Calculated properties

Sc₄RhSn₄ (C2/m), neutral Sn vacancy defect
functional: DFT (r2SCAN)
change in total supercell magnetisation on introducing a vacancy: 0.00 μB

a-In₀.₁₄Ga₀.₀₈Te₀.₇₃Se₀.₀₅
functional: r²SCAN+rVV10
remark: a learned potential made the glass; this method failed its lab check; its conductivities tend to be low
kAF (T = 300 K): 0.136 W m-1 K-1
thermal diffusivity coefficient at 300 K: 0.117 mm²/s

chalcopyrite MgSiAs₂, (110) biaxial strain, ε = -1%
functional: DFT (r2SCAN)
remark: without LO-TO splitting
highest Γ-point phonon frequency: 400 cm^-1

Mg₂MnNi₃ (R-3m)
functional: DFT (r2SCAN)
maximum magnetic moment on an individual atom: 3.52 μB
μ_0M_s: 0.61 T
Fermi-level spin polarization magnitude: 1 %
energy gain of the FM state over the most stable alternative spin configuration: 67 meV per magnetic atom